Computed values

Q: What does mBEEF give for AlCuLiSc [F-43m, No. 216]?
A: The unit cell volume (16 atoms) is 240.6 Å³.

Task: estimate the r²SCAN result for FeNi₃ [I4/mmm, No. 139].
Answer: cell volume 86.80 Å³ and number of formula units Z 2

Task: estimate the HSE result for Al₇BN₈ [Cm, No. 8].
Answer: cell volume V 312.3 Å³, number of atoms in the cell 32 and volume per atom 9.760 Å³

Task: estimate the vdW-DF result for Sb2Se2Te [R-3m].
Answer: cell volume V (hexagonal axes, Z = 3) 490.7 Å³ and volume per atom 32.72 Å³